Calculated properties

Na2PtO3 (sodium platinum oxide) (Fddd) was studied in r2SCAN meta-GGA, where its isochoric heat capacity (50 K) equals 13.2 J/(mol K), its isochoric heat capacity (100 K) equals 45.0 J/(mol K), its isochoric heat capacity (200 K) equals 93.0 J/(mol K), its isochoric heat capacity (298 K) equals 117.6 J/(mol K), its isochoric heat capacity (600 K) equals 140.4 J/(mol K) and its isochoric heat capacity (1000 K) equals 145.8 J/(mol K).